Formula & Space group & Functional & Result \\
\hline
tetragonal Ni4Zn & I4/m & r2SCAN meta-GGA & shear modulus G 84.9 GPa; elastic modulus (E) 223 GPa; Poisson ratio (ν) 0.31; D_calc 9.13 g/cc; B 196 GPa; universal anisotropy index A^U 1.1 \\
Rh4IrPt3 & C2/m & r2SCAN meta-GGA & shear modulus G 140 GPa; elastic modulus (E) 362 GPa; Poisson ratio (ν) 0.29; D_calc 17.2 g/cc; B 291 GPa; universal anisotropy index A^U 0.20 \\
Ti4Mn3Pt & Pmmm & r2SCAN meta-GGA & shear modulus G 78 GPa \\
C4H10N8NiS2 & C2/c & r²SCAN+rVV10 & shear modulus G 11.9 GPa; elastic modulus (E) 31.0 GPa; Poisson ratio (ν) 0.30; D_calc 2.05 g/cc; B 22.3 GPa; universal anisotropy index A^U 4.0 \\
ZrSe2S & P21/m & r²SCAN+rVV10 & shear modulus G 23 GPa; elastic modulus (E) 59 GPa \\
orthorhombic MnPd2Cu5 & Pbam & r2SCAN meta-GGA & shear modulus G 61 GPa; elastic modulus (E) 161 GPa \\
Sr2RhO4 & I4/mmm & r2SCAN meta-GGA & shear modulus G 70 GPa; elastic modulus (E) 180 GPa \\
monoclinic NH4In4IBr4 & P21/m & r²SCAN+rVV10 & shear modulus G 7 GPa; elastic modulus (E) 19 GPa \\
cubic ordered InAs0.875P0.125 & F-43m & r²SCAN+rVV10 & shear modulus G 29 GPa; elastic modulus (E) 76 GPa \\
hexagonal LuYO3 & P63/mmc & r2SCAN meta-GGA & shear modulus G 67.2 GPa; elastic modulus (E) 176 GPa; Poisson ratio (ν) 0.31; D_calc 7.08 g/cc; B 150 GPa; universal anisotropy index A^U 0.14 \\
Ti5TaO12 & C2/m & r²SCAN+U & shear modulus G 116 GPa; elastic modulus (E) 298 GPa; Poisson ratio (ν) 0.29; D_calc 5.26 g/cc; B 230 GPa; universal anisotropy index A^U 1.4 \\
tetragonal Pd7BiTe2 & I4/mmm & r2SCAN meta-GGA & shear modulus G 19.0 GPa; elastic modulus (E) 54.2 GPa; Poisson ratio (ν) 0.43; D_calc 10.6 g/cc; B 122 GPa; universal anisotropy index A^U 3.7 \\
IrAu8 & I4/mmm & r2SCAN meta-GGA & shear modulus G 17 GPa; elastic modulus (E) 51 GPa \\
cubic Ba3BiO & Pm-3m & r²SCAN+rVV10 & shear modulus G 24 GPa; elastic modulus (E) 62 GPa \\
tetracalcium phosphate (Ca4O(PO4)2) & - & r2SCAN meta-GGA & shear modulus G 45 GPa; elastic modulus (E) 115 GPa \\
TaWSi & Pnma & r2SCAN meta-GGA & shear modulus G 113 GPa; elastic modulus (E) 294 GPa \\